Compound & Symmetry & Method & Remark & Result \\
\hline
GaP & - & rSCAN & - & volume of the unit cell 164.3 Å³; number of atoms in the cell 8 \\
In3Pd & #63 & SG4 & doubtful: it relaxed to a cell whose proportions differ from the given one's by over 8% & volume of the unit cell 362.0 Å³; number of formula units Z 4; volume per atom 22.63 Å³ \\
CdHgZnSe3 & Pmm2 & PBEsol & - & volume of the unit cell 315.0 Å³; number of atoms in the cell 12 \\
GeS2 & #72 & r2SCAN+rVV10 & - & volume of the unit cell 308.9 Å³; number of atoms in the cell 12 \\
TiCo2Al & P4/mmm & SevenNet-l3i5 (machine-learned potential) & - & volume of the unit cell 48.99 Å³; number of atoms in the cell 4 \\
Al3As5In3Sb & #8 & PET-OMAD-S (machine-learned potential) & - & volume of the unit cell (Z = 2) 633.2 Å³; volume per atom 26.38 Å³ \\
LuNbO8Zr2 & #82 & HSE06 & - & volume of the unit cell (24 atoms) 275.3 Å³ \\
BaNb2O6 & #12 & PBEsol & - & volume of the unit cell (Z = 2) 278.2 Å³ \\
CGa2Ru2Sr & #123 & r2SCAN & - & volume of the unit cell (Z = 1) 96.96 Å³ \\
BiYO3 & Pna21 & r2SCAN & - & volume of the unit cell 308.5 Å³; number of atoms in the cell 20; volume per atom 15.43 Å³ \\
O4TiZr & #115 & PBE & - & volume of the unit cell 65.19 Å³; number of atoms in the cell 6 \\
CrIrNiV & #47 & r2SCAN & - & volume of the unit cell 50.44 Å³; number of atoms in the cell 4; volume per atom 12.61 Å³ \\
Y2ZnO4 & Fd-3m & r2SCAN & - & volume of the unit cell (56 atoms) 795.2 Å³ \\
N3PTi & #38 & PET-MAD-S 1.6 (machine-learned potential) & - & volume of the unit cell (Z = 2) 128.9 Å³; volume per atom 12.89 Å³ \\
MoV4W & #216 & OFR2 & - & volume of the unit cell 335.0 Å³; number of formula units Z 4 \\
Ta6CoGe2 & I422 & PBE & - & volume of the unit cell 596.2 Å³; number of formula units Z 4 \\
CuGa2Ti2 & #127 & r2SCAN & - & volume of the unit cell (10 atoms) 152.7 Å³ \\
KY(TeO3)2 & Pnma & PBE+D3 & - & volume of the unit cell (Z = 4) 694.8 Å³ \\
Ba4Fe4O11 & #65 & r2SCAN & - & volume of the unit cell (Z = 2) 502.4 Å³ \\
Mo4Nb2PbS12 & #58 & r2SCAN+rVV10 & - & volume of the unit cell 804.8 Å³; number of formula units Z 2; volume per atom 21.18 Å³ \\
Ba2BiO6Ta & #87 & MACE-MPA-0 (machine-learned potential) & - & volume of the unit cell (Z = 2) 326.3 Å³ \\
As32Cd8Mg8Sn15Tc & #81 & r2SCAN+rVV10 & - & volume of the unit cell (64 atoms) 1756 Å³ \\
In2Si2O7 & P21/c & r2SCAN & - & volume of the unit cell 261.4 Å³; number of formula units Z 2 \\
Ga2S2Se2Zn & #5 & r2SCAN & - & volume of the unit cell 316.1 Å³; number of atoms in the cell 14 \\